| Compound | Space group | Theory | Result |
|---|---|---|---|
| Nb16N17 | I-4m2 | DFT (PBEsol) | unit cell volume (Z = 2) 696.3 Å³ |
| ThOF2 | Pmmn | MS0 | unit cell volume 100.6 Å³; number of formula units Z 2; volume per atom 12.57 Å³ |
| Rb5Au2I | I4/mcm | r2SCAN meta-GGA | unit cell volume (32 atoms) 1457 Å³ |
| Y2Pt4ZnGa3 | P-4m2 | mBEEF | unit cell volume (Z = 1) 178.8 Å³; volume per atom 17.88 Å³ |